Calculated properties

Crystal	Space group	Method	Result
I-Cu₂WS₄	-	r2SCAN	conventional cell volume 291.2 Å³; number of atoms in the cell 14
Na2InI3	Immm	r2SCAN	unit cell volume 445.3 Å³; number of formula units Z 2; volume per atom 37.11 Å³
Pd₃Te₄ (palladium telluride)	R-3m	vdW-DF-cx	volume of the conventional unit cell (hexagonal axes) 481.5 Å³; number of atoms in the cell 21
La-Y-Ag compound LaYAg₃	Cmcm	r2SCAN	unit cell volume (Z = 4) 495.8 Å³
SrAl₂PbO₆ (strontium aluminum lead oxide)	R32	SevenNet-l3i5 (machine-learned potential)	unit cell volume (hexagonal axes, Z = 3) 331.5 Å³
LiNiSi	P4/nmm	r2SCAN	conventional cell volume (Z = 2) 86.94 Å³
Zr₄SiC₂P	P-6m2	PBEsol	cell volume V 124.7 Å³; number of atoms in the cell 8
Al₃GaH₁₂ (aluminum gallium hydride)	R-3m	LDA	unit cell volume (hexagonal axes) 539.0 Å³; number of formula units Z 3
MgHfS₃ (magnesium hafnium sulfide)	Fddd	r2SCAN	cell volume 1667 Å³; number of atoms in the cell 80; volume per atom 20.84 Å³
V-Pd-Sn compound V₁₂PdSn₃	Pmmm	r2SCAN	unit cell volume (Z = 1) 242.4 Å³
H₂SeO₄	P2₁2₁2₁	r2SCAN+D3(BJ)	unit cell volume (Z = 4) 303.1 Å³
Mg₂GeO₄	P-3m1	PBEsol	cell volume (Z = 2) 154.7 Å³; volume per atom 11.05 Å³
DyHCl₂	P6₃/mmc	r2SCAN+rVV10	unit cell volume 154.4 Å³; number of atoms in the cell 8
K₂P₃ (potassium phosphide)	Fmmm	r2SCAN+rVV10	conventional cell volume 1119 Å³; number of formula units Z 8
MgBeSn₂As₄ (magnesium beryllium tin arsenide)	I-4	rVV10	unit cell volume 415.3 Å³; number of atoms in the cell 16
double perovskite Sr₂ZnMoO₆	I4/m	SevenNet-0 (machine-learned potential)	cell volume V 258.7 Å³; number of formula units Z 2